* AgBiP2S6 (P-1): r²SCAN+rVV10 isochoric heat capacity (50 K) 69 J/(mol K), isochoric heat capacity (100 K) 130 J/(mol K), isochoric heat capacity (200 K) 190 J/(mol K), isochoric heat capacity (298 K) 216 J/(mol K), isochoric heat capacity (600 K) 240 J/(mol K), isochoric heat capacity (1000 K) 246 J/(mol K)
* Y2MgTe4 (C2/m): r²SCAN+rVV10 vibrational entropy (50 K) 43.4 J/(mol K), vibrational entropy (100 K) 118.3 J/(mol K), vibrational entropy (200 K) 222.6 J/(mol K), vibrational entropy (298 K) 289.1 J/(mol K), vibrational entropy (600 K) 408.8 J/(mol K), vibrational entropy (1000 K) 497.7 J/(mol K)
* La3Al (Pm-3m): DFT-r2SCAN energy above hull 39 meV/atom, cohesive energy 4.07 eV/atom, states at Fermi level 1.45 per eV per atom, unenhanced Sommerfeld coefficient 13.64 mJ/(mol K²), density 5.95 g/cm³ [experiment: density = 5.576 g/cm³ (cubic, X-ray density)]
* Zr5Co (P4/mmm): PBEsol+DMFT electronic heat capacity coefficient γ 18.744 mJ/(mol K²)
* RhPS (P213): DFT-r2SCAN lowest optical phonon at the zone centre (negative if imaginary) 167.9 cm⁻¹, mean linear thermal expansion coefficient at 300 K 6.082 10⁻⁶/K, mean Grüneisen parameter at 300 K 1.394, heat capacity at constant pressure at 300 K 62.40 J/(mol K), entropy at 298.15 K 57.96 J/(mol K)
* delafossite copper gallium oxide (CuGaO2), element: Cu: r²SCAN, harmonic, at constant volume harmonic heat capacity at 298 K by r2SCAN 76.8 J/(mol K)
* LaIrPdSb2 (P4/nmm): DFT-r2SCAN energy above hull 0.0 meV/atom, cohesive energy 4.97 eV/atom, states at Fermi level 0.37 per eV per atom, unenhanced Sommerfeld coefficient 4.35 mJ/(mol K²), density 10.09 g/cm³, formation energy with spin-orbit coupling -0.906 eV/atom
* Cu3Si (tricopper silicide) (P6_3/mmc): r²SCAN, harmonic, at constant volume harmonic heat capacity at 298 K by r2SCAN 92.8 J/(mol K)
* FePtTe4 (P2/m): PBEsol+DMFT electronic heat capacity coefficient γ 20.706 mJ/(mol K²)
* SrSiF (R-3m): DFT-r2SCAN isochoric heat capacity (50 K) 13.8 J/(mol K), isochoric heat capacity (100 K) 37.5 J/(mol K), isochoric heat capacity (200 K) 60.3 J/(mol K), isochoric heat capacity (298 K) 67.5 J/(mol K), isochoric heat capacity (600 K) 72.9 J/(mol K), isochoric heat capacity (1000 K) 74.1 J/(mol K)
* Ta2Al4C5 (R-3m): a learned potential, harmonic, at constant volume, without any electrons' part, on a structure that the potential relaxed and DFT didn't harmonic heat capacity at 298 K by a learned potential 185 J/(mol K)
* 3R-silver aluminum oxide (AgAlO2), under 6 GPa: PET-OMAD-S (machine-learned potential) lowest optical phonon at the zone centre (negative if imaginary) 92.43 cm⁻¹, mean linear thermal expansion coefficient at 300 K 6.237 10⁻⁶/K, thermal expansion coefficient across the c axis at 300 K 8.605 10⁻⁶/K, thermal expansion coefficient along the c axis at 300 K 1.502 10⁻⁶/K, mean Grüneisen parameter at 300 K 1.256, heat capacity at constant pressure at 300 K 72.72 J/(mol K)
* AgZnPS4 (I-4): DFT-r2SCAN isochoric heat capacity (50 K) 49.0 J/(mol K), isochoric heat capacity (100 K) 89.6 J/(mol K), isochoric heat capacity (200 K) 133.7 J/(mol K), isochoric heat capacity (298 K) 151.9 J/(mol K), isochoric heat capacity (600 K) 168.0 J/(mol K), isochoric heat capacity (1000 K) 172.2 J/(mol K)
* Sr2RhPd3Sn4 (P-4m2): DFT-r2SCAN energy above hull 8 meV/atom, cohesive energy 4.16 eV/atom, states at Fermi level 0.56 per eV per atom, unenhanced Sommerfeld coefficient 13.1 mJ/(mol K²), density 7.76 g/cm³, formation energy with spin-orbit coupling -0.718 eV/atom
* Mn2Ni3 (R-3m), under biaxial strain of -1.2% in the (10-10) plane: PBEsol+DMFT electronic heat capacity coefficient γ 38.730 mJ/(mol K²)
* Fr3Au4 (Cmcm): DFT-r2SCAN energy above hull 11 meV/atom, states at Fermi level 0.20 per eV per atom, unenhanced Sommerfeld coefficient 3.22 mJ/(mol K²), density 9.82 g/cm³, formation energy with spin-orbit coupling -0.277 eV/atom
* amorphous Mo77Fe23: DFT-r2SCAN (remark: a learned potential made the glass; some cells are partly ordered) vibrational entropy at 300 K 3.99 k_B per atom, zero-point energy 31.2 meV/atom
* Ba2Au2Bi3 (C2/m): r²SCAN+rVV10 energy above hull 127 meV/atom, cohesive energy 3.48 eV/atom, states at Fermi level 0.31 per eV per atom, unenhanced Sommerfeld coefficient 5.18 mJ/(mol K²), density 10.07 g/cm³, formation energy with spin-orbit coupling -0.651 eV/atom
* RuPS (P2_1/c): DFT-r2SCAN vibrational entropy (50 K) 1.2 J/(mol K), vibrational entropy (100 K) 9.3 J/(mol K), vibrational entropy (200 K) 34.2 J/(mol K), vibrational entropy (298 K) 56.7 J/(mol K), vibrational entropy (600 K) 103.8 J/(mol K), vibrational entropy (1000 K) 140.7 J/(mol K)
* Sc3Mg2Zr2 (Cmmm): DFT-r2SCAN energy above hull 46 meV/atom, cohesive energy 3.83 eV/atom, states at Fermi level 0.72 per eV per atom, unenhanced Sommerfeld coefficient 11.83 mJ/(mol K²), density 3.65 g/cm³
* ScS (P63/mmc): PET-OMAD-S (machine-learned potential) lowest optical phonon at the zone centre (negative if imaginary) 207.4 cm⁻¹, mean linear thermal expansion coefficient at 300 K 13.83 10⁻⁶/K, thermal expansion coefficient across the c axis at 300 K 12.68 10⁻⁶/K, thermal expansion coefficient along the c axis at 300 K 16.14 10⁻⁶/K, mean Grüneisen parameter at 300 K 1.836, heat capacity at constant pressure at 300 K 45.86 J/(mol K)
* NASICON-type silver titanium phosphate (AgTi2(PO4)3): DFT-r2SCAN volume at 300 K 12.96 Å³/atom, density at 300 K 3.48 g/cm³, static bulk modulus 141 GPa, bulk modulus at 0 K 138 GPa, bulk modulus at 300 K 138 GPa, heat capacity at constant pressure at 300 K 299 J/(mol K)
* Ti3Ta2AlC2 (P3m1), on the lattice of Zr3Ta2AlC2: PBEsol+DMFT electronic heat capacity coefficient γ 25.568 mJ/(mol K²)
* Ti5In (P-62m): DFT-r2SCAN energy above hull 53 meV/atom, cohesive energy 4.38 eV/atom, states at Fermi level 0.75 per eV per atom, unenhanced Sommerfeld coefficient 10.56 mJ/(mol K²), density 5.47 g/cm³
* FeGe(BO3)2 (P-1): r²SCAN+U vibrational entropy (50 K) 3 J/(mol K), vibrational entropy (100 K) 21 J/(mol K), vibrational entropy (200 K) 73 J/(mol K), vibrational entropy (298 K) 125 J/(mol K), vibrational entropy (600 K) 253 J/(mol K), vibrational entropy (1000 K) 366 J/(mol K)
* NiRhSn4 (P4/mmm): DFT-r2SCAN energy above hull 0.0 meV/atom, cohesive energy 4.13 eV/atom, states at Fermi level 0.38 per eV per atom, unenhanced Sommerfeld coefficient 5.34 mJ/(mol K²), density 8.54 g/cm³, formation energy with spin-orbit coupling -0.272 eV/atom
* Ba5Ca2Nb3O15 (I4/m): DFT-r2SCAN energy above hull 39 meV/atom, cohesive energy 6.19 eV/atom, states at Fermi level 0.30 per eV per atom, unenhanced Sommerfeld coefficient 17.5 mJ/(mol K²), density 5.67 g/cm³
* NiGe (nickel germanide) (Pmmn): PBEsol+DMFT electronic heat capacity coefficient γ 1.602 mJ/(mol K²)
* CoB (Pnma): PBEsol+DMFT electronic heat capacity coefficient γ 0.612 mJ/(mol K²) [experiment: Sommerfeld coefficient = 0.66 mJ/(mol K²)]
* BaRuSb2 (Cmcm): r²SCAN+rVV10 energy above hull 86 meV/atom, cohesive energy 4.27 eV/atom, states at Fermi level 0.58 per eV per atom, unenhanced Sommerfeld coefficient 5.44 mJ/(mol K²), density 7.39 g/cm³, formation energy with spin-orbit coupling -0.639 eV/atom
* Ba3Nb2SnO9 (P-3m1): PBEsol+DMFT electronic heat capacity coefficient γ 23.49 mJ/(mol K²)
* Cr (chromium metal) (Pm-3n): DFT-r2SCAN vibrational entropy (50 K) 0.5 J/(mol K), vibrational entropy (100 K) 4.1 J/(mol K), vibrational entropy (200 K) 14.1 J/(mol K), vibrational entropy (298 K) 22.3 J/(mol K), vibrational entropy (600 K) 38.6 J/(mol K), vibrational entropy (1000 K) 51.1 J/(mol K) [experiment: Cr (phase not stated): standard entropy = 23.8 J/(mol K) (from free-energy function at 298.15 K)]